DFT results

With r2SCAN meta-GGA, we obtain for orthorhombic NaPd3Ge2 [Imma] an energy above hull of 0.0 meV/atom, a cohesive energy of 4.03 eV/atom, a states at Fermi level of 0.20 per eV per atom, an unenhanced Sommerfeld coefficient of 2.76 mJ/(mol K²) and a density of 7.65 g/cm³. Calculations on Ca5Rh2Ag [I4/mcm] with r2SCAN meta-GGA yield an energy above hull of 0.0 meV/atom, a cohesive energy of 3.37 eV/atom, a states at Fermi level of 0.48 per eV per atom, an unenhanced Sommerfeld coefficient of 9.04 mJ/(mol K²) and a density of 4.03 g/cm³. With r2SCAN, harmonic, at constant volume, we obtain for orthorhombic RbTaTeO6 [Imma] a harmonic heat capacity at 298 K by r2SCAN of 170.1 J/(mol K). Calculations on tetragonal Sr2Au3ZnGe4 [P-4m2] with r2SCAN meta-GGA yield an energy above hull of 13 meV/atom, a cohesive energy of 3.59 eV/atom, a states at Fermi level of 0.33 per eV per atom, an unenhanced Sommerfeld coefficient of 7.8 mJ/(mol K²), a density of 8.80 g/cm³ and a formation energy with spin-orbit coupling of -0.518 eV/atom. With r2SCAN meta-GGA, we obtain for rhombohedral Nb2Zn3Al [R-3m] an energy above hull of 0.0 meV/atom, a cohesive energy of 3.80 eV/atom, a states at Fermi level of 0.50 per eV per atom, an unenhanced Sommerfeld coefficient of 7.14 mJ/(mol K²) and a density of 7.57 g/cm³. Calculations on tetragonal MgPd4Ag3 [I4/mmm] with r2SCAN meta-GGA yield an energy above hull of 19 meV/atom, a cohesive energy of 3.59 eV/atom, a states at Fermi level of 0.33 per eV per atom, an unenhanced Sommerfeld coefficient of 6.16 mJ/(mol K²) and a density of 10.1 g/cm³. With r2SCAN meta-GGA, we obtain for Pt2Ga a volume change on forming from the elements of -10.05 %, a heat of formation of -165.99 kJ/mol, an energy above competing phases of -6.18 kJ/mol, a Young's modulus of 198.200 GPa, a bulk modulus of 210.0 GPa and a shear modulus of 73.8 GPa. Calculations on tetragonal Pt4InP [P4/mmm] with r2SCAN meta-GGA yield an energy above hull of 92 meV/atom, a cohesive energy of 5.20 eV/atom, a states at Fermi level of 0.28 per eV per atom, an unenhanced Sommerfeld coefficient of 4.02 mJ/(mol K²), a density of 14.71 g/cm³ and a formation energy with spin-orbit coupling of -0.411 eV/atom. With PBEsol+DMFT, we obtain for trigonal Hf4VSSe9 [P3m1] an electronic heat capacity coefficient γ of 89.04 mJ/(mol K²). Calculations on tetragonal Hf2VPt [P4/mmm] with PBEsol+DMFT yield an electronic heat capacity coefficient γ of 17.552 mJ/(mol K²). Calculations on tetragonal Mg2Rh5GeB2 [P4/mbm] with r2SCAN meta-GGA yield an energy above hull of 0.0 meV/atom, a cohesive energy of 5.37 eV/atom, a states at Fermi level of 0.19 per eV per atom, an unenhanced Sommerfeld coefficient of 4.5 mJ/(mol K²) and a density of 8.62 g/cm³. With r2SCAN+U+rVV10, we obtain for rhombohedral K3Mn2Br8 [R-3m] an energy above hull of 106 meV/atom, a states at Fermi level of 0.57 per eV per atom, an unenhanced Sommerfeld coefficient of 17.6 mJ/(mol K²) and a density of 3.32 g/cm³. With r2SCAN meta-GGA, we obtain for monoclinic Ag3AlSn [P2_1/m] an energy above hull of 117 meV/atom, a cohesive energy of 3.03 eV/atom, a states at Fermi level of 0.32 per eV per atom, an unenhanced Sommerfeld coefficient of 3.75 mJ/(mol K²), a density of 8.37 g/cm³ and a formation energy with spin-orbit coupling of 0.066 eV/atom. Calculations on trigonal Sr3CrSb2O9 [P-3m1] with r2SCAN+U yield an energy above hull of 93 meV/atom, a states at Fermi level of 0.07 per eV per atom, an unenhanced Sommerfeld coefficient of 2.7 mJ/(mol K²), a density of 5.98 g/cm³ and a formation energy with spin-orbit coupling of -2.451 eV/atom. Calculations on tetragonal Cs2NbI2Br4 [I4/mmm] with r2SCAN+rVV10 yield an isochoric heat capacity (50 K) of 141.3 J/(mol K), an isochoric heat capacity (100 K) of 190.8 J/(mol K), an isochoric heat capacity (200 K) of 214.2 J/(mol K), an isochoric heat capacity (298 K) of 219.6 J/(mol K), an isochoric heat capacity (600 K) of 223.2 J/(mol K) and an isochoric heat capacity (1000 K) of 224.1 J/(mol K). With r2SCAN meta-GGA, we obtain for a-Fe38Co27B24Sc11 (remark: a learned potential made the glass) a vibrational entropy at 300 K of 2.95 k_B per atom and a zero-point energy of 50.6 meV/atom. With r2SCAN+rVV10, we obtain for tetragonal TlAgTe2 [P4/nmm] an energy above hull of 0.0 meV/atom, a cohesive energy of 2.82 eV/atom, a states at Fermi level of 0.41 per eV per atom, an unenhanced Sommerfeld coefficient of 3.84 mJ/(mol K²), a density of 8.02 g/cm³ and a formation energy with spin-orbit coupling of -0.157 eV/atom. Measurements on TlAgTe2 (phase not stated) find a formation enthalpy of -71.5 kJ/mol, or -0.185 eV/atom (298 K, EMF). With r2SCAN+rVV10, we obtain for FeNbS5 [P21/m] an isochoric heat capacity (50 K) of 28.7 J/(mol K), an isochoric heat capacity (100 K) of 79.1 J/(mol K), an isochoric heat capacity (200 K) of 135.1 J/(mol K), an isochoric heat capacity (298 K) of 154.0 J/(mol K), an isochoric heat capacity (600 K) of 169.4 J/(mol K) and an isochoric heat capacity (1000 K) of 172.9 J/(mol K). With r2SCAN meta-GGA, we obtain for orthorhombic Y3AuZn3 [Imm2] an energy above hull of 63 meV/atom, a cohesive energy of 3.40 eV/atom, a states at Fermi level of 0.72 per eV per atom, an unenhanced Sommerfeld coefficient of 11.90 mJ/(mol K²), a density of 7.00 g/cm³ and a formation energy with spin-orbit coupling of -0.529 eV/atom. Calculations on the (001) surface of tetragonal Pd4Te [P-42_1c] (d_slab = 8.6 Å) with PBEsol+DMFT yield an electronic heat capacity coefficient γ of 9.485 mJ/(mol K²). With PET-OMat, harmonic, at constant volume, on a structure that the potential relaxed and DFT didn't, we obtain for orthorhombic LaMoGa [Pmmn] a harmonic heat capacity at 298 K by a learned potential of 72.3 J/(mol K). With r2SCAN meta-GGA, we obtain for Co2HfSi [Fm-3m] an energy above hull of 70 meV/atom, a cohesive energy of 5.69 eV/atom, a states at Fermi level of 0.17 per eV per atom, an unenhanced Sommerfeld coefficient of 1.64 mJ/(mol K²), a density of 10.39 g/cm³ and a formation energy with spin-orbit coupling of -0.573 eV/atom. With r2SCAN meta-GGA, we obtain for cubic Ba2IrPtZn6 [Fm-3m] an energy above hull of 0.0 meV/atom, a cohesive energy of 3.04 eV/atom, a states at Fermi level of 0.21 per eV per atom, an unenhanced Sommerfeld coefficient of 4.8 mJ/(mol K²), a density of 7.54 g/cm³ and a formation energy with spin-orbit coupling of -0.461 eV/atom. Calculations on tetragonal FeNi2Au [I4/mmm] with r2SCAN meta-GGA yield an energy above hull of 94 meV/atom, a cohesive energy of 4.35 eV/atom, a states at Fermi level of 0.51 per eV per atom, an unenhanced Sommerfeld coefficient of 4.76 mJ/(mol K²), a density of 12.15 g/cm³ and a formation energy with spin-orbit coupling of -0.016 eV/atom. Calculations on monoclinic Ta2Se3 [P2_1/m] with r2SCAN meta-GGA yield an energy above hull of 19 meV/atom, a cohesive energy of 5.55 eV/atom, a states at Fermi level of 0.38 per eV per atom, an unenhanced Sommerfeld coefficient of 4.50 mJ/(mol K²), a density of 9.77 g/cm³ and a formation energy with spin-orbit coupling of -0.851 eV/atom. Experimentally, Ta2Se3 (P21/m) has a density of 10.04 g/cm³ (Mo2S3 type, X-ray density, X-ray diffraction). With r2SCAN+rVV10, we obtain for Ag3RuCl7 [Cm] an energy above hull of 50 meV/atom, a cohesive energy of 2.99 eV/atom, a states at Fermi level of 0.12 per eV per atom, an unenhanced Sommerfeld coefficient of 3.2 mJ/(mol K²) and a density of 4.55 g/cm³. Calculations on tetragonal BaRh2AsP [I4mm] with PBEsol+DMFT yield an electronic heat capacity coefficient γ of 8.910 mJ/(mol K²). With r2SCAN+rVV10, we obtain for monoclinic TlAgPdBr5 [C2/c] an energy above hull of 56 meV/atom, a cohesive energy of 2.67 eV/atom, a states at Fermi level of 0.07 per eV per atom, an unenhanced Sommerfeld coefficient of 1.28 mJ/(mol K²), a density of 5.62 g/cm³ and a formation energy with spin-orbit coupling of -0.471 eV/atom. With r2SCAN meta-GGA, we obtain for LuScTa2O8 [P2] a mean linear thermal expansion coefficient at 300 K of 3.115 10⁻⁶/K, a mean Grüneisen parameter at 300 K of 0.588, a heat capacity at constant pressure at 300 K of 226.3 J/(mol K) and an entropy at 298.15 K of 229.3 J/(mol K). Calculations on cubic TaNi2Zn [Fm-3m] with r2SCAN meta-GGA yield an energy above hull of 24 meV/atom, a cohesive energy of 4.94 eV/atom, a states at Fermi level of 0.81 per eV per atom, an unenhanced Sommerfeld coefficient of 7.68 mJ/(mol K²), a density of 11.77 g/cm³ and a formation energy with spin-orbit coupling of -0.258 eV/atom. With PBEsol+DMFT at 600 K with a fixed double counting, we obtain for hexagonal Zr5CuBi3 [P6_3/mcm] a magnetic ions' share of the states at the poorer edge of the gap by DMFT, taken as 0 if there is no gap or a wide band sets it of 0.00 % and an electronic heat capacity coefficient by DMFT of 12.06 mJ/(mol K²). Calculations on triclinic Ce9YO20 [P-1] with r2SCAN meta-GGA yield an energy above hull of 36 meV/atom, a cohesive energy of 6.86 eV/atom, a states at Fermi level of 0.53 per eV per atom, an unenhanced Sommerfeld coefficient of 37.2 mJ/(mol K²) and a density of 6.92 g/cm³.